Simulation summary

compound & symmetry & functional & result \\
\hline
ScBiSe3 & P2_1/m, no. 11 & HSE06 & unit-cell volume 286.7 Å³; number of atoms in the cell 10; volume per atom 28.67 Å³ \\
Ga2Al2SbAs3 & P3m1 & PBEsol & unit cell volume 194.3 Å³; number of formula units Z 1; volume per atom 24.28 Å³ \\
Ti3Cu4Si2 & P-62m & vdW-DF3-opt1 & unit cell volume (9 atoms) 120.6 Å³ \\
BaPb2Bi & R-3m, no. 166 & r²SCAN & unit cell volume (hexagonal axes, 36 atoms) 1257 Å³ \\
LaMgGa & P-6m2, no. 187 & PBE & cell volume 77.96 Å³; number of atoms in the cell 3 \\
RbTaSCl4 & C2, no. 5 & r²SCAN & volume of the conventional unit cell (14 atoms) 406.7 Å³ \\
Ni3AlO6 & P-3m1, no. 164 & r²SCAN & unit cell volume 391.6 Å³; number of formula units Z 4 \\
MnPd3Zn12 & P4/mmm, no. 123 & r²SCAN & conventional cell volume 221.9 Å³; number of atoms in the cell 16 \\